Simulation summary

Nb3TeBr7 [P3m1] was studied in r2SCAN+D3(BJ), where its calculated smallest direct gap equals 0.873 eV.

trigonal S4 Se2 V2 W1 [P3m1] was studied in r2SCAN+rVV10, where its magnetisation equals 0.13 T and its spin polarisation at Fermi level equals -44 %.

Within hybrid DFT (HSE06), the copper–calcium complex (Cuᵢ–Ca_Al) in corundum (Al₂O₃) (remark: Ca_Al–Cu_i(+3) may not be converged) is found to have a binding energy (positive if they attract) (Ca_Al(0) + Cu_i(+3) → Ca_Al–Cu_i(+3)) of 0.66 eV.

the LaSc₀.₇₅Al₀.₂₅O₃–CaSnO₃ heterointerface, (001) orientation, at the in-plane lattice constant of SrTiO₃ was studied in a dielectric-dependent hybrid+SOC, where its hole barrier from the first layer into the second equals 0.881 eV, its calculated first layer's gap equals 6.288 eV and its calculated second layer's gap equals 5.189 eV.

Within DFT (r2SCAN), orthorhombic Cu1 Pd6 Zn2 [Fmmm] is found to have an absorption of a small sphere in water (400 to 700 nm) of 21 μm²/μm³ and an absorption of a small sphere in water (700 to 1350 nm) of 5.1 μm²/μm³.

Within r2SCAN with HSE06 band edges, phosphorus incorporated on the sulfur sublattice (P_S) in sulvanite-type Cu₃TaS₄ (at the chemical potential limit most favorable to the defect) (remark: further charges may be stable) is found to have a formation energy with Fermi level in mid gap of 0.92 eV.

Within hybrid DFT (HSE06), orthorhombic Bi3 Ca5 O1 [Fmmm] is found to have a density of 5.43 g/cm³ and an energy above competing phases of 13 meV/atom.

tetragonal Pd4 Sr1 Zn8 [I4/mmm] was studied in DFT (r2SCAN), where its states at the Fermi level per eV per atom of its element (Sr 4d) equals 0.73, its states at the Fermi level per eV per atom of its element (Pd 4d) equals 0.18 and its states at the Fermi level per eV per atom of its element (Zn 3d) equals 0.008.

Within r2SCAN with HSE06 band edges, a sulfur-on-zinc antisite defect (S_Zn) in cubic N12 P6 S1 Zn4 [I4̄3m] is found to have an emission width at 300 K (hole capture at charge -2) of 0.48 eV.

The (110) face of double perovskite Ba₂DyNbO₆ (outermost layer 2 O, subsurface Ba₂DyNbO₂, from the bulk band edges) was studied in hybrid DFT (HSE06) (remark: 4f levels left out), where its surface electron affinity equals 2.1 eV.

tetragonal Cu1 Nb7 [P4/mmm] was studied in GFN1-xTB (tight binding) (remark: without LO-TO splitting), where its highest zone-center phonon equals 172 cm-1.

Zirconium incorporated on the lanthanum sublattice (Zr_La) in monoclinic Ca2 La1 Nb1 O6 [Pc] was studied in DD-RSH-CAM, where its transition level above valence band (+1/0) equals 5.02 eV and its transition level below conduction band (+1/0) equals 1.39 eV.

monoclinic Co1 Cr3 O16 P4 [Pm] was studied in r2SCAN+U, where its nearest neighbours (P–O) equals 1.50 Å, its nearest neighbours (Co–O) equals 1.85 Å and its nearest neighbours (Cr–O) equals 1.91 Å.

tetragonal Co1 O6 Pt1 Sb1 [P4₂nm] was studied in r2SCAN+U shifted to the HSE06 gap, where its refractive index at long wavelengths equals 2.51, its electronic permittivity equals 6.28, its refractive index at 589 nm equals 2.91, its birefringence at long wavelengths equals 0.184, its birefringence at 589 nm equals 0.139 and its onset of direct absorption at 1 per μm equals 2.23 eV.

Within r2SCAN+rVV10, Sr3AlP3 [Cmce] (at 300 K) is found to have a lattice thermal conductivity of 2.6 W/(m K), an isotopically pure lattice thermal conductivity of 2.6 W/(m K), a lattice thermal conductivity in 100 nm grains of 1.5 W/(m K), a lattice thermal diffusivity of 1.8 mm²/s, an isochoric heat capacity of 1.44 MJ/(m³ K) and a heat capacity weighted anharmonic linewidth percent of frequency of 2.1.

monoclinic Cr1 O6 Tm2 [C2/c] was studied in DFT (r2SCAN), where its formation energy equals -3.0 eV/atom.